First-principles data

| formula | symmetry | functional | remark | result | measured |
|---|---|---|---|---|---|
| Rb3Cm(PO4)2 | P-3m1, no. 164 | r²SCAN | - | energy above hull 0.0 meV/atom; cohesive energy 5.25 eV/atom; density 4.87 g/cm³; net moment 0.00 μB per formula unit; formation energy with spin-orbit coupling -2.711 eV/atom | - |
| TlPrMo2O8 | Pbcn, no. 60 | r²SCAN | 4f levels left out | energy above hull 0.0 meV/atom; density 5.49 g/cm³; formation energy with spin-orbit coupling -2.403 eV/atom | - |
| MgMn5O8 | I-4m2, no. 119 | r²SCAN+U | - | energy above hull 2 meV/atom; density 4.55 g/cm³ | - |
| CsCuPdF5 | Imma, no. 74 | r²SCAN+U | - | energy above hull 10 meV/atom; density 4.98 g/cm³ | - |
| Na3Cr3SnO8 | R-3m, no. 166 | r²SCAN+U | - | energy above hull 45 meV/atom; density 4.59 g/cm³; formation energy with spin-orbit coupling -2.166 eV/atom | - |
| HgScCl3 | R-3, no. 148 | r²SCAN+rVV10 | - | energy above hull 91 meV/atom; cohesive energy 3.70 eV/atom; density 3.83 g/cm³; formation energy with spin-orbit coupling -1.900 eV/atom | - |
| Sr2RhIrO8 | P-1, no. 2 | r²SCAN | - | energy above hull 93 meV/atom; cohesive energy 4.77 eV/atom; density 5.70 g/cm³; formation energy with spin-orbit coupling -1.540 eV/atom | - |
| Rb3GaO3 | C2/m, no. 12 | r²SCAN | - | energy above hull 0.0 meV/atom; cohesive energy 3.66 eV/atom; density 4.44 g/cm³ | - |
| gallium fluoride (GaF3) | Fd-3m, no. 227 | r²SCAN | - | energy above hull 17 meV/atom; cohesive energy 4.25 eV/atom; density 3.31 g/cm³ | GaF3 (R-3c): cohesive energy 4.35 eV per atom (heats of formation), density 4.5 g/cm³ |
| C17H16O2S | P-1, no. 2 | r²SCAN+rVV10 | - | energy above hull 178 meV/atom; cohesive energy 5.03 eV/atom; density 1.43 g/cm³ | - |
| cubic silver oxide | Pn-3m, no. 224 | r²SCAN | - | energy above hull 0.0 meV/atom; cohesive energy 3.01 eV/atom; density 7.15 g/cm³ | cohesive energy 849.32 kJ/mol (298 K), density 7.2 g/cm³ (cubic, 298 K) |
| In3SbS6 | P21/m | r²SCAN+rVV10 | - | energy above hull 32 meV/atom; cohesive energy 3.55 eV/atom; density 4.76 g/cm³; formation energy with spin-orbit coupling -0.629 eV/atom | - |